Formula	Space group	Method	Permittivity at 633 nm (ε1)	Permittivity at 633 nm (ε2)
Ag4 In3 Mg1 Sr2	P-4m2	r²SCAN	-13	8.9
Sr2PdPtAl4	Amm2	r²SCAN	-5.5	9.8
Fe4 Rh1	C2/m	r²SCAN	-4.3	20
Au1 Mg1 Yb1	Pnma	r²SCAN	-10	15
As4 Hf1 Mg1 Sc2	P2/m	r²SCAN	11	16
Ir1 La4 Se1 Te2	P2/m	r²SCAN+rVV10	6.9	3.8
K2BaInAs2	Pmc21	r²SCAN+rVV10	8.3	5.8
Al8 Ca3 Pt3	C2/m	r²SCAN	-3.9	22
Ga1 Ir4 Sc3	Pmmm	r²SCAN	-2.5	15
Cu2 Sn4 Ti1 Zr1	P4mm	r²SCAN	3.8	29
C1 Mn1 Ru2 Sc1	P4/mmm	r²SCAN	13	21
Cd4 Hg1 O5	C2/m	r²SCAN	7.4	2.6
Mg3 Sr2 Zn4	Cmce	r²SCAN	-16	12
BaEuCu2Sb2	P-3m1	r²SCAN+rVV10	17	20
In7 Sr2 Zn1	P-4m2	r²SCAN	0.09	27
C1 S3 Ti3	P2_1/m	r²SCAN	6.0	13